Calculations on Fe3NiS6 (R-3, No. 148) with DFT-PBEsol yield a conventional cell volume (hexagonal axes, Z = 3) of 421.8 Å³.
Calculations on LiTiSi2O6 clinopyroxene (C2/c, No. 15) with r²SCAN+U yield a conventional cell volume of 428.4 Å³ and a number of atoms in the cell of 40.